Formula & Symmetry & Method & Result \\
\hline
Pb$_{2}$HgO$_{2}$Br$_{2}$ & C2/m, No. 12 & r²SCAN+rVV10 shifted to the HSE06 gap & principal refractive index at 589 nm (axis nearly normal to the ab plane) 2.38; refractive index along the b axis at 589 nm 2.43; n(589 nm) at 10° from the a axis 2.50 \\
La$_{2}$Rh$_{3}$Pt & R$\bar{3}$m, No. 166 & r2SCAN & phonon-limited in-plane resistivity ρ$_{ab}$ at 300 K 42.06 μΩ·cm; phonon-limited resistivity along the c axis at 300 K 41.90 μΩ·cm; EPC constant λ 0.428; electron mean free path λ (300 K) 4.197 nm \\
LaAsS & Pnma, No. 62 & r2SCAN & energy separation ΔE to the next valence band 0.00 eV \\
Li$_{2}$YbTaF$_{8}$ & I$\bar{4}$, No. 82 & r2SCAN & N(E$_{F}$) including spin-orbit coupling 0.71 per eV per atom \\